{"formula": "Ge2Ta9S6", "sg": "P-62m", "case": "(10-10) surface", "xc": "r2SCAN", "workfunction [eV]": 4.40}
{"formula": "(001) Ca₂CoRhSn₄ surface", "sg": "Amm2", "case": "outermost layer Ca, subsurface 2 Sn and Rh", "xc": "r2SCAN", "workfunction [eV]": 2.87}
{"formula": "gallium(III) antimonide (GaSb)", "sg": "I4̄m2", "case": "(100) surface, 13.6 Å thick", "xc": "PBEsol", "workfunction [eV]": 4.36, "expt.": "GaSb (F-43m): work function 4 eV (single crystal, (100) face, p-type)"}
{"formula": "(001) ScB₂C₂ surface", "sg": "Pbam", "case": "outermost layer half a plane of Sc, subsurface B₂C₂", "xc": "r2SCAN", "workfunction [eV]": 3.03}
{"formula": "(100) Y₂Pt₂Bi surface", "sg": "P4/mbm", "case": "3.9 Å thick", "xc": "PBEsol", "workfunction [eV]": 3.98}
{"formula": "NbMo2Se4Te2", "sg": "Cm", "case": "sheet, 1 layer", "xc": "HSE06+D3(BJ)", "workfunction [eV]": 5.29}
{"formula": "(001) TmCoGa₅ surface", "sg": "P4/mmm", "case": "outermost layer 2 Ga, subsurface Co", "xc": "r2SCAN", "workfunction [eV]": 4.20}
{"formula": "(011) Nb₃N₂ surface", "sg": "Immm", "xc": "r2SCAN", "workfunction [eV]": 3.73}
{"formula": "Li12MgZn12In4Ge16", "sg": "I-43m", "case": "(100) surface", "xc": "PBEsol", "workfunction [eV]": 3.78}
{"formula": "(011̄2) Y₂Mg₁₇ surface", "sg": "R3̄m", "case": "outermost layer 2 Mg (out of 3 Mg), subsurface 3 Mg and 3 Mg", "xc": "r2SCAN", "workfunction [eV]": 3.50}
{"formula": "Pb2Bi2Te5", "sg": "P-3m1", "case": "(10-11) surface, ending in Te over Bi and Te", "xc": "r²SCAN+rVV10", "workfunction [eV]": 4.87}
{"formula": "(112) Zr₅N₂ surface", "sg": "C2/c", "xc": "r2SCAN", "workfunction [eV]": 3.75}
{"formula": "(101̄0) C14 YMg₂ surface", "sg": "P6₃/mmc", "case": "outermost layer Y₂Mg, subsurface 2 Mg", "xc": "r2SCAN", "workfunction [eV]": 3.38}
{"formula": "CaHfIr2", "sg": "Fm-3m", "case": "(311) surface", "xc": "r2SCAN", "workfunction [eV]": 2.86}
{"formula": "(100) FeCoSn₂ surface", "sg": "P2/m", "case": "outermost layer half a plane of Fe, subsurface Co", "xc": "r2SCAN", "workfunction [eV]": 4.00}
{"formula": "(101̄1) IrB₃ surface", "sg": "P6₃/mmc", "xc": "r2SCAN", "workfunction [eV]": 5.07}
{"formula": "(101̄0) ScRu₆P₄ surface", "sg": "P6̄m2", "case": "outermost layer half a plane of Ru, subsurface 2 Ru", "xc": "r2SCAN", "workfunction [eV]": 4.66}
{"formula": "(111) Nb₃B₃C surface", "sg": "Cmcm", "xc": "r²SCAN+rVV10", "workfunction [eV]": 4.14}
{"formula": "Sn2Ge4Te7", "sg": "R-3m", "case": "(0001) surface", "xc": "r²SCAN+rVV10", "workfunction [eV]": 5.09}
{"formula": "Fe3Ge4", "sg": "C2/m", "case": "(20-1) surface, ending in Ge over Ge and Fe", "xc": "r2SCAN", "workfunction [eV]": 4.58}
{"formula": "(100) Nb₉Ni₄Ge surface", "sg": "I4/mcm", "case": "outermost layer Ni, subsurface Nb", "xc": "r2SCAN", "workfunction [eV]": 4.09}
{"formula": "W2IrRh", "case": "(110) film, about 8 Å thick", "xc": "TM", "workfunction [eV]": 4.81}
{"formula": "Hf3TiN2", "sg": "Amm2", "case": "(010) surface, ending in Hf over HfTiN2", "xc": "r2SCAN", "workfunction [eV]": 3.61}
{"formula": "(010) Ca₂YAu₃ surface", "sg": "Cmmm", "case": "outermost layer Ca, subsurface Au", "xc": "r2SCAN", "workfunction [eV]": 2.95}
{"formula": "(211) AuSi surface", "sg": "Pnma", "xc": "r2SCAN", "workfunction [eV]": 4.79}
{"formula": "Mn5PdPt4", "sg": "P4/m", "case": "(111) surface", "xc": "r2SCAN", "workfunction [eV]": 4.37}
{"formula": "(110) Ba₄Y₂Cu₅FeO₁₄ surface", "sg": "Cmmm", "case": "outermost layer Ba, subsurface CuO and O", "xc": "r2SCAN", "workfunction [eV]": 2.83}
{"formula": "(0001) CaCuAs surface", "sg": "P6₃/mmc", "xc": "r²SCAN+rVV10", "workfunction [eV]": 1.99}
{"formula": "(0001) V₅Ge₃ surface", "sg": "P6₃/mcm", "case": "outermost layer half a plane of V, subsurface V₃Ge₃", "xc": "r2SCAN", "workfunction [eV]": 3.67}
{"formula": "(100) BaNi₂Ga₂ surface", "sg": "I4/mmm", "case": "10.4 Å thick", "xc": "r²SCAN+rVV10", "workfunction [eV]": 3.26}
{"formula": "(001) Ba₃LaO₄ surface", "sg": "C2/m", "xc": "r²SCAN+rVV10", "workfunction [eV]": 2.66}
{"formula": "(112̄0) Ti₄GaC₂Se surface", "sg": "P6̄m2", "case": "4.7 Å thick", "xc": "r²SCAN+D3(BJ)-ATM", "workfunction [eV]": 3.87}